monoclinic BaCeBS4 [P21/m, No. 11] was studied in r2SCAN, where its V/N equals 22.9 Å³/atom.

tetragonal ScTi2W [P4/mmm, No. 123] was studied in r2SCAN, where its V/N equals 18.6 Å³/atom.

Mg4ZnSe5 [Cmc21] was studied in HSE06, where its V/N equals 25.7 Å³/atom.

Within PBEsol, orthorhombic Ga4AlInN6 [Cmmm, No. 65] (under uniaxial strain of +1.6% in the [001] direction) is found to have a V/N of 9.9 Å³/atom.